Computed values

Al4Ag8Ca (#139)
functional: r2SCAN
plasma frequency: 4.69 eV
rms Fermi velocity: 7.55 ×10⁵ m/s
resistivity times mean free path: 18.4 ×10⁻¹⁶ Ω m²
lowest plasma frequency: 4.43 eV
highest plasma frequency: 5.17 eV
resistivity times mean free path along best axis: 14.9 ×10⁻¹⁶ Ω m²

Au10CaSr (#47)
functional: r2SCAN
plasma frequency: 5.91 eV
rms Fermi velocity: 9.81 ×10⁵ m/s
resistivity times mean free path: 14.4 ×10⁻¹⁶ Ω m²
lowest plasma frequency: 4.76 eV
highest plasma frequency: 7.63 eV
resistivity times mean free path along best axis: 9.22 ×10⁻¹⁶ Ω m²

Ag2AsS2 (C2/m)
functional: r2SCAN
plasma frequency: 2.32 eV
rms Fermi velocity: 5.99 ×10⁵ m/s
resistivity times mean free path: 55.1 ×10⁻¹⁶ Ω m²
lowest plasma frequency: 0.41 eV
highest plasma frequency: 3.96 eV
resistivity times mean free path along best axis: 18.9 ×10⁻¹⁶ Ω m²

Sn3AlCu4La2 (#115)
functional: r2SCAN
plasma frequency: 4.49 eV
rms Fermi velocity: 6.58 ×10⁵ m/s
resistivity times mean free path: 16.7 ×10⁻¹⁶ Ω m²
lowest plasma frequency: 3.58 eV
highest plasma frequency: 4.88 eV
resistivity times mean free path along best axis: 14.2 ×10⁻¹⁶ Ω m²